{"compound": "orthorhombic Sr2CuNi2", "space_group": "Immm", "method": "BEEF-vdW", "volume of the unit cell (10 atoms) [Å³]": 219.2, "volume per atom [Å³]": 21.92}
{"compound": "tetragonal Sr2CrO2Cl2", "space_group": "I4/mmm", "method": "DFT (PBEsol)", "remark": "not the ground state", "conventional cell volume (Z = 2) [Å³]": 246.7}
{"compound": "rhombohedral Co3Ni2", "space_group": "R-3m", "method": "DFT (PBEsol)", "cell volume V (hexagonal axes) [Å³]": 155.8, "number of atoms in the cell": 15, "volume per atom [Å³]": 10.39}
{"compound": "triclinic Pd4AuIn", "space_group": "P-1", "method": "MACE-MPA-0 (machine-learned potential)", "unit-cell volume (Z = 1) [Å³]": 99.19, "volume per atom [Å³]": 16.53}
{"compound": "BaPbTi2O6", "space_group": "Fm-3m", "method": "PET-OMat-S (machine-learned potential)", "unit-cell volume [Å³]": 512.8, "number of atoms in the cell": 40, "volume per atom [Å³]": 12.82}
{"compound": "Li2AgSn", "space_group": "Fm-3m", "method": "PET-MAD-S 1.6 (machine-learned potential)", "cell volume (Z = 4) [Å³]": 272.8}
{"compound": "tetragonal Ag2HgSiS4", "space_group": "I-42m", "method": "PET-OMat-S (machine-learned potential)", "unit cell volume [Å³]": 367.7, "number of atoms in the cell": 16}
{"compound": "orthorhombic Ba4Cu", "space_group": "Fdd2", "method": "DFT (r2SCAN)", "unit cell volume [Å³]": 2214, "number of formula units Z": 8}
{"compound": "orthorhombic Al4GeO4", "space_group": "Cmc2_1", "method": "hybrid DFT (HSE06)", "cell volume V (36 atoms) [Å³]": 561.5}
{"compound": "tetragonal Pd4CuSi3", "space_group": "P4/mmm", "method": "r2SCAN+SOC", "volume of the unit cell [Å³]": 109.6, "number of atoms in the cell": 8}
{"compound": "monoclinic W2MoS6", "space_group": "Cm", "method": "MACE-MPA-0+D3(BJ) (machine-learned potential)", "volume of the unit cell (Z = 2) [Å³]": 317.1}
{"compound": "tetragonal TbPb2Bi", "space_group": "P4/mmm", "method": "r2SCAN+rVV10", "unit-cell volume [Å³]": 115.2, "number of atoms in the cell": 4}